DFT results

crystal  symmetry  system  method  ΔE vs. the undeformed cell [meV per atom]  ⟨σ∥⟩ (tension positive) [GPa]
Sn3As2SeS5  P1  +0.5% biaxial strain in the (010) plane  PET-OMAD-S (machine-learned potential)  0.188  0.225